First-principles data

ZrTaS4 in Pmc21 / r2SCAN+rVV10, harmonic, at constant volume / lattice specific heat at 298 K in the harmonic approximation (r2SCAN) 133.8 J/(mol K)
L12 Pd₃Sn, element: Pd / r2SCAN, harmonic, at constant volume / lattice specific heat at 298 K in the harmonic approximation (r2SCAN) 96.4 J/(mol K)
Li2SnF6 in P-31m, element: Sn / r2SCAN, harmonic, at constant volume / lattice specific heat at 298 K in the harmonic approximation (r2SCAN) 182.7 J/(mol K)
imiterite (Ag2HgS2) in P21/c / r2SCAN+rVV10, harmonic, at constant volume / lattice specific heat at 298 K in the harmonic approximation (r2SCAN) 118.0 J/(mol K)
Na3BaGe3 in P63/m / r2SCAN, harmonic, at constant volume / lattice specific heat at 298 K in the harmonic approximation (r2SCAN) 168.7 J/(mol K)
CaCu₂Ga in #194, element: Ga / r2SCAN, harmonic, at constant volume / lattice specific heat at 298 K in the harmonic approximation (r2SCAN) 95.2 J/(mol K)
Cs₂MgTiMo₄O₁₆ in #2 / r2SCAN, harmonic, at constant volume / lattice specific heat at 298 K in the harmonic approximation (r2SCAN) 454 J/(mol K)
Ti₁₆Ru₁₅Sb in #225 / r2SCAN, harmonic, at constant volume / lattice specific heat at 298 K in the harmonic approximation (r2SCAN) 730 J/(mol K)
AlSiCN in #156 / r2SCAN, harmonic, at constant volume / lattice specific heat at 298 K in the harmonic approximation (r2SCAN) 56.4 J/(mol K)
Bi8Mo7Se14S12 in P3 / r2SCAN+rVV10, harmonic, at constant volume / lattice specific heat at 298 K in the harmonic approximation (r2SCAN) 931 J/(mol K)
LaGaTe₂ in #63 / r2SCAN, harmonic, at constant volume / lattice specific heat at 298 K in the harmonic approximation (r2SCAN) 97.2 J/(mol K)
YTiNbMo₂O₁₂ in #8 / r2SCAN+rVV10, harmonic, at constant volume / lattice specific heat at 298 K in the harmonic approximation (r2SCAN) 311 J/(mol K)
Bi2SbTe3 in P-3m1 / r2SCAN+rVV10, harmonic, at constant volume / lattice specific heat at 298 K in the harmonic approximation (r2SCAN) 147.0 J/(mol K)
Hf₂ZrGeO₈ in #121 / r2SCAN, harmonic, at constant volume / lattice specific heat at 298 K in the harmonic approximation (r2SCAN) 220 J/(mol K)
Na₂MgGeTe₄ in #121 / r2SCAN, harmonic, at constant volume / lattice specific heat at 298 K in the harmonic approximation (r2SCAN) 192.8 J/(mol K)
LaGe in Cmcm / r2SCAN, harmonic, at constant volume / lattice specific heat at 298 K in the harmonic approximation (r2SCAN) 48.4 J/(mol K)
Y₄Rh₇Ge₆ in #229 / r2SCAN, harmonic, at constant volume / lattice specific heat at 298 K in the harmonic approximation (r2SCAN) 401 J/(mol K)
Y2Pt8B in Amm2 / r2SCAN, harmonic, at constant volume / lattice specific heat at 298 K in the harmonic approximation (r2SCAN) 258 J/(mol K)
CsCl-type PdAl, element: Pd / r2SCAN, harmonic, at constant volume / lattice specific heat at 298 K in the harmonic approximation (r2SCAN) 46.2 J/(mol K)
TaNiGa in #216, element: Ni / r2SCAN, harmonic, at constant volume / lattice specific heat at 298 K in the harmonic approximation (r2SCAN) 69.0 J/(mol K)
LuNi4P2 in P42/mnm / r2SCAN, harmonic, at constant volume / lattice specific heat at 298 K in the harmonic approximation (r2SCAN) 157.5 J/(mol K)
KNaBa7Al12O24Te in R3m / r2SCAN, harmonic, at constant volume / lattice specific heat at 298 K in the harmonic approximation (r2SCAN) 842 J/(mol K)
RbSF₅ in #62 / r2SCAN+rVV10, harmonic, at constant volume / lattice specific heat at 298 K in the harmonic approximation (r2SCAN) 142.8 J/(mol K)
Ag₂BeSnSe₄ in #82 / r2SCAN+rVV10, harmonic, at constant volume / lattice specific heat at 298 K in the harmonic approximation (r2SCAN) 184.8 J/(mol K)
Ta₂Ru₄ZnSn in #123, element: Sn / r2SCAN, harmonic, at constant volume / lattice specific heat at 298 K in the harmonic approximation (r2SCAN) 187.2 J/(mol K)
Li4Cu2AsP in Pmn21 / r2SCAN, harmonic, at constant volume / lattice specific heat at 298 K in the harmonic approximation (r2SCAN) 176.8 J/(mol K)
Nb3B2 in P4/mbm / r2SCAN, harmonic, at constant volume / lattice specific heat at 298 K in the harmonic approximation (r2SCAN) 97.5 J/(mol K)
Sc₃GeSe₂ in #71 / r2SCAN, harmonic, at constant volume / lattice specific heat at 298 K in the harmonic approximation (r2SCAN) 140.4 J/(mol K)
Fe4Ni5Al10 in I4/m / r2SCAN, harmonic, at constant volume / lattice specific heat at 298 K in the harmonic approximation (r2SCAN) 412 J/(mol K)
ZrSnO₄ in #13 / r2SCAN, harmonic, at constant volume / lattice specific heat at 298 K in the harmonic approximation (r2SCAN) 112.8 J/(mol K)
MgAl2GeN4 in Pmn21 / r2SCAN, harmonic, at constant volume / lattice specific heat at 298 K in the harmonic approximation (r2SCAN) 127.2 J/(mol K)
chalcopyrite-ordered Ga₂SbAs / r2SCAN+rVV10, harmonic, at constant volume / lattice specific heat at 298 K in the harmonic approximation (r2SCAN) 94.0 J/(mol K)